Computed values

CS2 (space group Cmce), -2.4% biaxial strain in the (001) plane, other dimensions held / r²SCAN+D3(BJ) / median energy of the optical transitions 4.337 eV / energy relative to the unstrained cell 1.778 meV/atom / mean in-plane stress, positive in tension -0.401 GPa
amorphous Mg/La-doped HfO2 (10 cation % Mg and 5 cation % La) / r²SCAN+rVV10 (remark: a learned potential made the glass; this method failed its lab check; its conductivities tend to be low) / Allen-Feldman thermal conductivity (600 K) 0.992 W/(m K)
MgCd2Se2S (space group #36), holes / r²SCAN+SOC / highest power factor over relaxation time (300 K) 7.0 ×10¹⁰ W/(m K² s) / highest power factor over relaxation time (600 K) 19 ×10¹⁰ W/(m K² s) / highest power factor over relaxation time (900 K) 32 ×10¹⁰ W/(m K² s)
Zr6NiAl2 (space group #189) / DFT-r2SCAN / interband ε2 (3 eV) 15 / interband ε2 (5 eV) 8.8
HgTiS2 (space group #166) / r²SCAN+rVV10 / net moment 0.00 μB per atom
Ba4Mg3Ga (space group #123) / DFT-r2SCAN / resistivity times mean free path along worst axis 32.9 ×10⁻¹⁶ Ω m²
Fe3Pd6Pt (space group #11) / DFT-r2SCAN / site moments (Pt) 0.28 μB
Sr6Lu2Al4O15 (space group C2) / DFT-HSE06 / calculated least direct gap 5.77 eV / calculated band gap with spin-orbit coupling 5.70 eV / calculated least direct gap with spin-orbit coupling 5.77 eV